DFT results

Within PET-MAD-S 1.6 (machine-learned potential), SnGeSi4 (space group Imm2) is found to have a volume of the unit cell of 273.6 Å³ and a number of formula units Z of 2. CdGe2Se (space group Pmm2) was studied in HSE06 hybrid DFT, where its volume of the unit cell (12 atoms) equals 310.8 Å³. Within HSE06 hybrid DFT, chalcopyrite AgAlSe2 is found to have a volume of the unit cell of 395.8 Å³, a number of atoms in the cell of 16 and a volume per atom of 24.74 Å³. YTaN2O (space group Pmc21) was studied in HSE06 hybrid DFT, where its volume of the unit cell (10 atoms) equals 129.5 Å³.